Task: estimate the SevenNet-0 (machine-learned potential) result for Y2Hf2Ir3 in R-3m (remark: doubtful: it relaxed to a cell whose proportions differ from the given one's by over 8%).
Answer: lowest zone-center optical phonon frequency (negative if imaginary) 58.01 1/cm

Task: estimate the r2SCAN meta-GGA result for Mg2Rh3In in Cmmm (-0.75% uniaxial strain along [100]).
Answer: lowest zone-center optical phonon frequency (negative if imaginary) 86.70 1/cm

Q: What does DFT (PBEsol) give for MgHgTe2 in R3m?
A: The lowest zone-center optical phonon frequency (negative if imaginary) is 25.97 1/cm, the isotropic average of the lattice thermal conductivity tensor at 300 K is 2.034 W/m·K, the κ_lat ⊥ c at 300 K is 2.302 W/m·K, the κL,c(300 K) is 1.499 W/m·K and the isotopically pure lattice thermal conductivity κ_pure at 300 K, averaged over x, y and z is 2.049 W/m·K.

Q: What does DFT (PBEsol) give for Mg3ZnO4 in Pm-3m (+1% biaxial strain in the (001) plane)?
A: The lowest zone-center optical phonon frequency (negative if imaginary) is 174.0 1/cm, the isotropic average of the lattice thermal conductivity tensor at 300 K is 18.65 W/m·K, the κ_lat ⊥ c at 300 K is 17.87 W/m·K, the κL,c(300 K) is 20.21 W/m·K and the isotopically pure lattice thermal conductivity κ_pure at 300 K, averaged over x, y and z is 19.26 W/m·K.

Task: estimate the vdW-DF-cx result for Sr2SnSe3 in P-3m1.
Answer: lowest zone-center optical phonon frequency (negative if imaginary) 52.18 1/cm

Task: estimate the r2SCAN meta-GGA result for LaAg2GaS4 in I-4.
Answer: lowest zone-center optical phonon frequency (negative if imaginary) 23.36 1/cm

Q: What does PET-OMAD-S (machine-learned potential) give for La6Cu3Ni in Amm2 (+1% uniaxial strain along [010])?
A: The lowest zone-center optical phonon frequency (negative if imaginary) is -31.10 1/cm.

Task: estimate the DFT (PBEsol) result for AlSc4Zr in P4/mmm.
Answer: lowest zone-center optical phonon frequency (negative if imaginary) 83.97 1/cm, ρph(300 K) in the ab plane 63.66 micro-ohm cm, ρph(300 K) along c 81.55 micro-ohm cm, λep 0.455 and electronic mean free path at T = 300 K 2.481 nm

Task: estimate the PET-OMat-S (machine-learned potential) result for Li3TaSe4 in P-43m.
Answer: lowest zone-center optical phonon frequency (negative if imaginary) 53.58 1/cm, isotropic average of the lattice thermal conductivity tensor at 300 K 2.351 W/m·K and isotopically pure lattice thermal conductivity κ_pure at 300 K, averaged over x, y and z 2.386 W/m·K

Task: estimate the DFT (PBEsol) result for Ba2SH2 in P-3m1.
Answer: lowest zone-center optical phonon frequency (negative if imaginary) 72.30 1/cm, direction-averaged optical dielectric constant 4.413, static refractive index n(0) averaged over directions 2.101 and linear birefringence (e-ray index minus o-ray index) 0.015

Task: estimate the AM05 result for Y3InN in Pm-3m.
Answer: lowest zone-center optical phonon frequency (negative if imaginary) 113.4 1/cm

Q: What does DFT (PBEsol) give for Pd4InGaAl4 in C2/m (at 6 GPa)?
A: The lowest zone-center optical phonon frequency (negative if imaginary) is 57.61 1/cm.

Q: What does DFT (PBEsol) give for InGeP in R3m?
A: The lowest zone-center optical phonon frequency (negative if imaginary) is 32.26 1/cm.

Task: estimate the r2SCAN meta-GGA result for Cd3HgS2Te2 in P3m1 (-1% uniaxial strain along [0001]).
Answer: lowest zone-center optical phonon frequency (negative if imaginary) 17.40 1/cm

Measurements on InSb (F-43m) find a thermal conductivity of 18 W/(m K) (1e+17 carriers per cm³, 273 K, n-type). Measurements on unstrained InSb (F-43m) find a thermal conductivity of 0.18 W/(cm K) (300 K) and a thermal conductivity of 16 W/(m K) (300 K, lattice part).
Task: estimate the r2SCAN meta-GGA result for zinc-blende InSb in F-43m (+4.5% biaxial strain in the (111) plane).
Answer: lowest zone-center optical phonon frequency (negative if imaginary) 153.8 1/cm, isotropic average of the lattice thermal conductivity tensor at 300 K 11.09 W/m·K, κ_lat ⊥ c at 300 K 10.82 W/m·K, κL,c(300 K) 11.61 W/m·K and isotopically pure lattice thermal conductivity κ_pure at 300 K, averaged over x, y and z 11.14 W/m·K

Q: What does r2SCAN meta-GGA give for In4As3Sb in R3m (-0.5% biaxial strain in the (0001) plane)?
A: The lowest zone-center optical phonon frequency (negative if imaginary) is 31.36 1/cm.

Q: What does HSE06 hybrid DFT give for HfCuPb in P63/mmc?
A: The lowest zone-center optical phonon frequency (negative if imaginary) is -61.73 1/cm.

Q: What does r2SCAN meta-GGA give for HgSnSTe in C2/m?
A: The lowest zone-center optical phonon frequency (negative if imaginary) is -42.13 1/cm.

Q: What does DFT (PBEsol) give for Cu2CaSnSe3S in Cm?
A: The lowest zone-center optical phonon frequency (negative if imaginary) is 36.04 1/cm.

Q: What does DFT (PBEsol) give for Ti4O2PSe in P-6m2?
A: The lowest zone-center optical phonon frequency (negative if imaginary) is 130.3 1/cm.

Q: What does rVV10 give for CB4Cl6O in R3m?
A: The lowest zone-center optical phonon frequency (negative if imaginary) is 32.56 1/cm.

Task: estimate the r2SCAN meta-GGA result for MnHfF6 in R-3 (on the lattice of MnTiF6).
Answer: lowest zone-center optical phonon frequency (negative if imaginary) 110.3 1/cm

Task: estimate the r2SCAN+D3(BJ) result for KGeO6I in P312 (+2.4% uniaxial strain along [1-100]).
Answer: lowest zone-center optical phonon frequency (negative if imaginary) 113.5 1/cm, direction-averaged optical dielectric constant 2.941 and static refractive index n(0) averaged over directions 1.715

Q: What does r2SCAN meta-GGA give for Al3PSb2 in I-4m2 (at 6 GPa)?
A: The lowest zone-center optical phonon frequency (negative if imaginary) is 54.69 1/cm.

Q: What does MACE-MPA-0 (machine-learned potential) give for chalcostibite CuSbS2 (-2.4% uniaxial strain along [010], other dimensions held)?
A: The lowest zone-center optical phonon frequency (negative if imaginary) is 30.44 1/cm.

Q: What does DFT (PBEsol) give for Be4ZrTi in Immm (-0.5% biaxial strain in the (001) plane)?
A: The lowest zone-center optical phonon frequency (negative if imaginary) is 89.38 1/cm.

Task: estimate the DFT (PBEsol) result for SrCu2S2 in I4/mmm.
Answer: lowest zone-center optical phonon frequency (negative if imaginary) 82.04 1/cm

Task: estimate the HISS result for PbZn3Se3Te in Pmm2.
Answer: lowest zone-center optical phonon frequency (negative if imaginary) 11.23 1/cm

Q: What does DFT (PBEsol) give for SrLa2YRu in P4/mmm?
A: The lowest zone-center optical phonon frequency (negative if imaginary) is 15.66 1/cm.

Task: estimate the r2SCAN meta-GGA result for Au4AgSn3 in Pmm2 (+1% uniaxial strain along [001]).
Answer: lowest zone-center optical phonon frequency (negative if imaginary) 27.50 1/cm

Task: estimate the rev-vdW-DF2 result for cinnabar (HgS) in P3221.
Answer: lowest zone-center optical phonon frequency (negative if imaginary) 36.14 1/cm

Q: What does HSE06 hybrid DFT give for PdCu4Sb in F-43m?
A: The lowest zone-center optical phonon frequency (negative if imaginary) is 36.15 1/cm.